Simulation summary

- AlCr2ScO6 [R3], -0.8% [0001] uniaxial strain: PBEsol average volume per atom 9.7 A^3/atom
- Sc2GaAlN4 [P4/mmm]: HSE06 average volume per atom 10.2 A^3/atom
- tetranickel nitride [Pm-3m]: CHGNet 0.3.0 (machine-learned potential) average volume per atom 10.3 A^3/atom
- Ge3As2Se3 [P21]: r2SCAN+rVV10 average volume per atom 25.8 A^3/atom